We ran optB88-vdW on Ba$_2$N$_2$C$_2$S$_2$ICl [Pm, no. 6] and found that its conventional cell volume is 253.4 Å³, its number of formula units Z is 1 and its volume per atom is 25.34 Å³.
We ran PBE+D3(BJ) on SnGeGaSb$_3$Te$_8$ [Pm, no. 6] and found that its conventional cell volume is 405.0 Å³ and its number of atoms in the cell is 14.
We ran r²SCAN on NaMg$_3$Ga$_8$ [P3m1, no. 156] and found that its conventional cell volume is 224.8 Å³, its number of formula units Z is 1 and its volume per atom is 18.73 Å³.
We ran PET-OMAD-S (machine-learned potential) on orthorhombic WP$_2$ and found that its conventional cell volume is 174.2 Å³, its number of atoms in the cell is 12 and its volume per atom is 14.52 Å³.
We ran r²SCAN on Mg$_3$ZnO$_4$ [Pm$\bar{3}$m, no. 221] and found that its conventional cell volume is 75.09 Å³ and its number of formula units Z is 1.
We ran TM on ZrMo2B2 [I4/mmm] and found that its conventional cell volume is 128.2 Å³ and its number of atoms in the cell is 10.
We ran r2SCAN+SOC on AuAgIn [P4/nmm] and found that its conventional cell volume is 115.1 Å³ and its number of atoms in the cell is 6.
When HfZr$_2$O$_6$ [Cm, no. 8] is calculated with r2SCAN+D3(BJ), the conventional cell volume is 243.1 Å³, the number of formula units Z is 2 and the volume per atom is 13.50 Å³.
When Cd2Zn3Te5 [R3m] is calculated with DFT-LDA, the conventional cell volume (hexagonal axes) is 892.9 Å³, the number of atoms in the cell is 30 and the volume per atom is 29.76 Å³.
We ran r2SCAN+D3 on half-Heusler LuPtBi [F-43m] and found that its conventional cell volume (12 atoms) is 285.6 Å³.
We ran DFT-LDA on YSc$_2$N$_3$ [P4/mmm, no. 123] and found that its conventional cell volume is 144.0 Å³ and its number of formula units Z is 2.
We ran r²SCAN on Fe2Be [I4/mmm] and found that its conventional cell volume is 62.16 Å³ and its number of formula units Z is 2.
When Sc6Co3AsP2 [C2] is calculated with r²SCAN, the conventional cell volume is 401.6 Å³, the number of formula units Z is 2 and the volume per atom is 16.73 Å³.
When VN [P63mc] is calculated with revPBE, the conventional cell volume (Z = 2) is 43.70 Å³.
When MgCdSTe [R3m] is calculated with PET-MAD-S 1.6+D3(BJ) (machine-learned potential), the conventional cell volume (hexagonal axes) is 681.6 Å³ and the number of formula units Z is 6.
When diamond-cubic Ge [Fd-3m] is calculated with LAK, the conventional cell volume is 194.3 Å³, the number of atoms in the cell is 8 and the volume per atom is 24.29 Å³.